At the DFT-PBE level, chalcopyrite AgAlSe2 shows a net magnetic moment μ of 0.00 μB/atom.
According to DFT-r2SCAN, Sc2PtSn (space group Pmn21) has a net magnetic moment μ of 0.00 μB/atom.
According to DFT-HSE06, Ba3Zr2Os2O12 (barium zirconium osmium oxide) (space group Pn-3m) has a net magnetic moment μ of 0.00 μB/atom.
According to DFT-r2SCAN, BaMg2O3 (space group Immm) has a net magnetic moment μ of 0.00 μB/atom.